Calculated properties

tetragonal MgCd3Te4 (I-42m, #121), Co at the Mg position (Co_Mg) by HSE06 → acceptor ionization energy (0/-) 1.87 eV, transition level ε(0/-) measured down from the CBM 0.15 eV
tetragonal Cd2OSe (I-42d, #122), F at the O position (F_O) by r2SCAN with HSE06 band edges (remark: Its formation energy is below zero at every Fermi level, so either the crystal takes up this defect in bulk, or a competing phase that would limit it isn't listed) → transition level ε(+/0) measured from the VBM 0.83 eV, donor ionization energy (+/0) 0.01 eV
corundum (Al2O3), Cu interstitial defect (Cu_i) by HSE06 → transition level ε(3+/2+) measured from the VBM 0.71 eV, transition level ε(3+/2+) measured down from the CBM 7.39 eV, transition level ε(2+/+) measured from the VBM 2.76 eV, transition level ε(2+/+) measured down from the CBM 5.34 eV
orthorhombic HfSnO4 (Cmmm, #65), O self-interstitial (O_i) by HSE06 (remark: further charges may be stable) → transition level ε(0/2-) measured from the VBM 2.77 eV, transition level ε(0/2-) measured down from the CBM 1.34 eV
tetragonal MgGa2SnAs4 (I-42m, #121), Cr at the Sn position (Cr_Sn) by r2SCAN+rVV10 with HSE06 band edges (remark: further charges may be stable) → acceptor ionization energy (0/-) 0.52 eV, transition level ε(0/-) measured down from the CBM 0.64 eV
MgGa4O7 (C2/c), Ga vacancy, site 8f at 0.12 0.44 0.71 by r2SCAN with HSE06 band edges → transition level ε(-/2-) measured from the VBM 2.39 eV, transition level ε(-/2-) measured down from the CBM 2.11 eV, transition level ε(2-/3-) measured from the VBM 3.06 eV, transition level ε(2-/3-) measured down from the CBM 1.44 eV
alpha-SnO, Y at the Sn position adjacent to F at the O position (Y_Sn–F_O) by r2SCAN (remark: F_O–Y_Sn(+2) has rearranged away from the named sites; F_O–Y_Sn(0) has rearranged away from the named sites) → transition level ε(2+/0) measured from the VBM 0.10 eV
monoclinic Sc4SeS5 (C2/m, #12), Se vacancy (V_Se) by DD-RSH-CAM (remark: further charges may be stable) → transition level ε(2+/+) measured from the VBM 1.21 eV, transition level ε(2+/+) measured down from the CBM 0.07 eV, transition level ε(+/0) measured from the VBM 1.26 eV, donor ionization energy (+/0) 0.02 eV
Bi2(SeO3)2(SeO4) (C2/c), Cl on O's site, site 8f at 0.21 0.4 0.02 by r2SCAN with HSE06 band edges → transition level ε(+/0) measured from the VBM 2.48 eV, donor ionization energy (+/0) 2.51 eV, acceptor ionization energy (0/-) 3.19 eV, transition level ε(0/-) measured down from the CBM 1.80 eV
a-Ta2O5, S at the Ta position (S_Ta), averaged over sites by r2SCAN (remark: the same calculation in HSE06 failed its lab check; a learned potential made the glass) → transition level ε(+/0) measured from the VBM 3.39 eV, acceptor ionization energy (0/-) 0.94 eV, transition level ε(+/-) measured from the VBM 2.16 eV
beta-Ga2O3 (C2/m), Ca on Ga's site next to Fe on Ga's site by PBE0 → transition level ε(+/0) measured from the VBM 0.99 eV, acceptor ionization energy (0/-) 1.66 eV
monoclinic C16H6O8Pb2 (C2/m, #12), O vacancy (V_O), 8j site at (0.12, 0.13, 0.33) by HSE06 → transition level ε(2+/+) measured from the VBM 0.57 eV, transition level ε(2+/+) measured down from the CBM 2.68 eV, transition level ε(+/0) measured from the VBM 1.27 eV, donor ionization energy (+/0) 1.98 eV, acceptor ionization energy (0/-) 3.02 eV, transition level ε(0/-) measured down from the CBM 0.23 eV